Sr2CrO5 (C2/m), electrons; r²SCAN with spin–orbit coupling (remark: The undoped crystal's own electrons and holes change the coefficient by 10 μV/K or more up to 10¹⁸ per cm³ at 600 K and up to 10¹⁹ at 900 K, and the second set's often at heavier doping and lower temperature too. Those values, of which some even have their sign reversed, hang on the gap, and on giving electrons and holes the same relaxation time. r2SCAN usually makes a gap too narrow. HSE06 gives these bands a gap of 2.13 eV; The electrons are so heavy that they may hop rather than move in bands, which the calculation assumes); Seebeck coefficient (1e+18 cm⁻³ doping, 900 K) 458 uV/K; Seebeck coefficient (1e+19 cm⁻³ doping, 900 K) -251 uV/K; Seebeck coefficient (1e+20 cm⁻³ doping, 900 K) -467 uV/K; Seebeck coefficient (1e+21 cm⁻³ doping, 900 K) -274 uV/K
RuNa3O5 (No. 152), 99Ru nuclear gamma resonance (NGR) spectrum; r2SCAN; ruthenium isomer shift referenced to metallic ruthenium 0.67 mm/s; signed quadrupole coupling constant (QCC) of Ru 1.98 mm/s; EFG tensor eigenvalue V_zz for Ru 25.5 ×10²¹ V/m²; EFG asymmetry (Ru) 0.72
Ti3Si (No. 59); vdW-DF2; volume 16.2 Å^3/atom
1T-NbS2 (P-3m1), Ge substituting for Nb, 1 in 9; GFN1-xTB (tight binding) (remark: doubtful: it relaxed to a cell whose proportions differ from the given one's by over 8%); near-Fermi-level density of states (DOS, window half-width ≈ 0.4 eV) 0.845 states/eV per atom
Tl2GeBrCl3 (No. 107); r²SCAN+rVV10; calculated E_gap 1.49 eV
ordered Sc0.125Ga0.875N (No. 8); r2SCAN (remark: signs depend on the cell's orientation); e31 component of the piezoelectric stress tensor -0.01 C m⁻²; e32 component of the piezoelectric stress tensor 0.08 C m⁻²; e33 component of the piezoelectric stress tensor -0.06 C m⁻²; e35 component of the piezoelectric stress tensor -0.29 C m⁻²
CaAu2GaAl (I-4m2), on the lattice of CaZn2GaAl; r²SCAN+SOC; near-Fermi-level density of states (DOS, window half-width ≈ 0.2 eV) 0.413 states/eV per atom
β-HfNI; r²SCAN+rVV10; calculated minimum direct band gap 2.50 eV; calculated band gap with SOC 0.81 eV